Formula	Case	Theory	Remark	Result
amorphous WO3	electrons trapped by the film itself	HSE06	this method failed its lab check; a learned potential made the glass	site-to-site standard deviation of the ε(0/-1) transition level relative to the valence band maximum 0.18 eV; site-to-site standard deviation of the ε(0/-2) transition level relative to the valence band maximum 0.17 eV
amorphous Sc2O3	interstitial Ag	HSE06	this method failed its lab check; a learned potential made the glass	site-to-site standard deviation of the ε(+3/+2) transition level relative to the valence band maximum 0.57 eV; site-to-site standard deviation of the ε(+2/+1) transition level relative to the valence band maximum 0.31 eV; site-to-site standard deviation of the ε(+1/0) transition level relative to the valence band maximum 0.41 eV; site-to-site standard deviation of the ε(0/-1) transition level relative to the valence band maximum 0.39 eV; site-to-site standard deviation of the ε(+3/+1) transition level relative to the valence band maximum 0.24 eV; site-to-site standard deviation of the ε(+1/-1) transition level relative to the valence band maximum 0.38 eV
amorphous Si3N4	P on Si's site	HSE06	this method failed its lab check in oxides; a learned potential made the glass	site-to-site standard deviation of the ε(0/-1) transition level relative to the valence band maximum 0.65 eV; site-to-site standard deviation of the ε(+1/-1) transition level relative to the valence band maximum 0.40 eV